[r²SCAN] CaYS2 (space group P63/mmc): plasma frequency ωp = 4.07 eV, square root of the mean-square Fermi velocity = 6.39 ×10⁵ m/s, electrical resistivity times electron MFP = 19.5 ×10⁻¹⁶ Ω m², ħω_p,min = 3.98 eV, maximum plasma frequency = 4.12 eV, resistivity–mean free path product along the best axis = 19.2 ×10⁻¹⁶ Ω m²
[PBEsol] YSi (space group P2_1/m, #11): bulk modulus K = 96 GPa
[r²SCAN] Sm4Mg3Co2 (space group P2/m, #10), neutral Co vacancy defect (Vac_Co), Co-rich: unrelaxed defect formation energy = 0.59 eV, change in total magnetization ΔM (4f moments not counted) = 1.8 Bohr magnetons
[r²SCAN+U] Cs3NpF6 (space group C2/m, #12): theoretical minimum vertical gap between the valence and conduction bands = 1.56 eV, theoretical fundamental gap including spin–orbit effects = 1.23 eV
[LDA] TeS2 (space group P-3m1, #164), +3% biaxial (0001) strain at constant perpendicular cell length: theoretical Eg = 0.00 eV
[r²SCAN] ordered BeGeAs1.5P0.5 (space group C2, #5): bulk modulus K = 80 GPa
[r²SCAN shifted to the HSE06 gap] DyAg5F8 (space group I-4, #82) (remark: 4f levels left out): theoretical energy difference ΔE (absorption onset minus band gap) = 0.71 eV, lowest photon energy with direct absorption coefficient α_dir ≥ 10 μm⁻¹ = 5.60 eV, linear absorption coefficient (direct transitions, 589 nm) = 0.00 per μm, maximum theoretical PV efficiency for a 0.5-micrometer-thick absorber (direct absorption only) = 2.9 %
[r²SCAN] NbMoSi4 (1 0 2) (space group P4/mmm, #123): surface energy per unit area = 2.20 J m⁻²
[r²SCAN+U] Pb2MnO4 (space group P-42_1c, #114): formation enthalpy = -1.59 eV per atom
[HSE06] In(NO3)3 (space group Cc, #9), F-on-O substitution (F_O), site 4a: 0.04 0.33 0.81: ε(+/0) − Ev = 1.86 eV, Ec − ε(+/0) = 3.44 eV, ε(0/-) − Ev = 2.73 eV, Ec − ε(0/-) = 2.57 eV
[r²SCAN] Y3Mg3Au2Al (space group P-62m, #189): C11 = 102 GPa, C12 = 45.3 GPa, C13 = 66.9 GPa, C33 = 75.8 GPa, C44 = 52.1 GPa
[r²SCAN] KBi(CO3)2 (space group C2/c, #15): C 2p orbital occupancy per atom = 1.4, VBM-referenced center of mass of the occupied C 2p partial DOS = -5.72 eV, O 2p orbital occupancy per atom = 4.8, VBM-referenced center of mass of the occupied O 2p partial DOS = -3.00 eV
[r²SCAN+SOC] GaAl2N3 (space group Cc, #9), conduction electrons: maximum power factor per unit relaxation time (PF/τ) at room temperature = 8.8 ×10¹⁰ W/(m K² s), maximum power factor per unit relaxation time (PF/τ) at 600 K = 28 ×10¹⁰ W/(m K² s), maximum power factor per unit relaxation time (PF/τ) at 900 K = 53 ×10¹⁰ W/(m K² s)
[r²SCAN] Pd8Cu2Ga (space group C2/m): Re εr at 633 nm wavelength = -11, ε2 at 633 nm = 20
[r²SCAN] Y3Mg2C (space group Cmmm, #65): C11 = 116 GPa, C12 = 32.2 GPa, C13 = 30.7 GPa, C22 = 74.6 GPa, C23 = 15.8 GPa, C33 = 102 GPa
[r²SCAN] RhSi–SiGe (110) interface: interfacial energy = 1.27 J m⁻²
[r²SCAN] Y4RhAl3 (space group Pmm2, #25): average volume per atom = 24.0 Å³ per atom
[HSE06] MgTa2N4 (space group Cmcm, #63) (remark: without LO-TO splitting): highest-frequency Γ mode without LO–TO splitting = 891 cm^-1
[r²SCAN+rVV10 with HSE06 band edges] 1L-SrFI/1L-WTeS: ΔEc (top layer relative to the bottom layer) = 2.58 eV
[r²SCAN-L] Sr3PtIn3Sn2 (space group P-62m, #189): theoretical Eg = 0.00 eV
[r²SCAN+rVV10] Sc2VTe4 (space group Cm, #8): magnitude of the V spin magnetic moment with spin-orbit coupling = 2.46 Bohr magnetons
[r²SCAN] Ba4SrF10 (space group I4/m): electric field gradient Vzz at Ba = 1.95 ×10²¹ V/m², (Vxx − Vyy)/Vzz at the Ba site = 0.81, abs(CQ) for Ba = 11.2 MHz, highest pure quadrupole resonance frequency of barium = 6.16 MHz, electric field gradient Vzz at Sr = 0.075 ×10²¹ V/m², (Vxx − Vyy)/Vzz at the Sr site = 0.00
[r²SCAN with HSE06 band edges] beta-Al2TiO5 (space group Cmcm, #63), Mg-on-Al substitution (Mg_Al), at the chemical potential limit most favorable to the defect: energy of formation for net charge +2 with the electron chemical potential at the VBM = 1.76 eV, energy of formation for net charge 0 with the electron chemical potential at the VBM = 1.91 eV, energy of formation for net charge -1 with the electron chemical potential at the VBM = 3.10 eV
[HSE06] Ca3PBr3 (space group Pm-3m, #221) (remark: without LO-TO splitting): highest-frequency Γ mode without LO–TO splitting = 226 cm^-1